{"compound": "Ti2SiSbTe2", "space_group": "P-4m2, no. 115", "system": "keeping the Ti2SiAsTe2 lattice", "method": "optB88-vdW", "theoretical band gap [eV]": 0.00}
{"compound": "SrZnTi2O6", "space_group": "C2/c", "method": "r²SCAN", "Bader partial charge averaged over Sr sites [e]": 1.66, "Bader partial charge averaged over Zn sites [e]": 1.34, "Bader partial charge averaged over Ti sites [e]": 2.27, "Bader partial charge averaged over O sites [e]": -1.26}